DFT results

crystal & space group & method & result \\
\hline
HoBr2F & Cmcm & r2SCAN+rVV10 & unit cell volume 421.8 Å³; number of atoms in the cell 16 \\
Mg2CdHgTe2Se2 & P1 & PET-OMAD-S (machine-learned potential) & unit cell volume 243.2 Å³; number of formula units Z 1 \\